DFT results

C6N6O3 (P21), at 2 GPa / r²SCAN+D3(BJ) / longest distance from N to its first shell of neighbours: 1.381 Å / change in volume: -11.02 %
C22H14N2 (P21/c), at 6 GPa / r²SCAN+D3(BJ) / longest distance from N to its first shell of neighbours: 1.010 Å / change in volume: -17.67 %